Formula, Space group, Method, Q_LSP (−ε′/ε″) at 1064 nm, Power reflection coefficient at 1064 nm [%], Reflectivity difference ΔR between polarisations at λ = 1064 nm [points]
LuSe2, "P21/c, monoclinic", r2SCAN meta-GGA, 0.00, 54, 44